Calculated properties

[PET-OMat-S (machine-learned potential)] alpha-sodium carbonate, -1.5% equibiaxial strain in (0001): energy relative to the unstrained cell = 2.294 meV/atom, mean in-plane stress, positive in tension = -1.960 GPa
[r2SCAN+rVV10] Ag2GeO3(010)/MgSb2O6(101) junction: work of separation = 1.84 J/m², shortest distance across = 1.79 Å, interface dipole = -0.0946 eV